Li3FeO3 [Pnma]
functional: r²SCAN+U (on a learned potential's structures, which DFT didn't relax again where its forces were small, with any size correction from that potential's own relaxations)
remark: here with no correction for the supercell's size
Em(V_O) along the lowest-barrier path: 0.83 eV

CsCuSe [Cmcm], -2.4% uniaxial strain along [100]
functional: DFT-r2SCAN
frequency of the lowest Γ-point optical mode (negative values denote imaginary frequencies): 23.11 1/cm
average electronic part of the relative permittivity: 4.045
static refractive index n(0) averaged over directions: 2.011

C2/m Ga2O3(100) on P-3m1 ZrS2(0001)
functional: r²SCAN+rVV10
separation work: 0.396 J m-2
minimum interfacial distance: 2.86 angstrom
dipole-induced potential shift at the interface: 0.494 eV

Na3Cd2AsO6 [C2/m], vanadium at the Cd position
functional: DFT-HSE06
remark: further charges may be stable
(+2/+3) charge transition level above the VBM: 0.05 eV
(+2/+3) charge transition level below the CBM: 2.92 eV
(+1/+2) charge transition level above the VBM: 0.98 eV
(+1/+2) charge transition level below the CBM: 1.98 eV

Y2Au3Si [Pmm2], under biaxial strain of +0.5% in the (100) plane
functional: vdW-DF-C09
D(E) averaged from about 0.2 eV below to about 0.2 eV above EF: 0.463 states/eV per atom

BaMg4Au4 [P42/nmc]
functional: DFT-r2SCAN
magnitude of the Mg quadrupole coupling constant: 2.85 MHz
highest Mg NQR frequency: 0.766 MHz

Cd3ZnSe4 [Amm2], neutral Se-site vacancy (next to 2 Cd and 2 Zn), relative to the pure elements, supercell of 32 atoms
functional: DFT (LDA)
formation energy: 3.02 eV

LuVO3 perovskite
functional: r²SCAN+U, with HSE06's ε∞
static relative permittivity: 17.3

Tl3Ca2CeSe6 [C2/m]
functional: r²SCAN+rVV10
Tl-6s N(EF) per eV per Tl atom: 0.47
Tl-6p N(EF) per eV per Tl atom: 0.016
Ca-3d N(EF) per eV per Ca atom: 0.13
Ce-5d N(EF) per eV per Ce atom: 0.17
Ce-4f N(EF) per eV per Ce atom: 1.04
Se-4p N(EF) per eV per Se atom: 0.54

C13H10N4 [Cc]
functional: r²SCAN+rVV10 shifted to the HSE06 gap
direct absorption onset at α = 10 μm⁻¹: 2.13 eV

BaIrO2 [Cmcm]
functional: DFT-r2SCAN
magnitude of the O quadrupole coupling constant: 5.32 MHz
highest O NQR frequency: 1.58 MHz

ScRhIrZn [Pmmm]
functional: DFT-r2SCAN
worst-axis resistivity scaling figure of merit ρ0 × λ: 12.5 ×10⁻¹⁶ Ω m²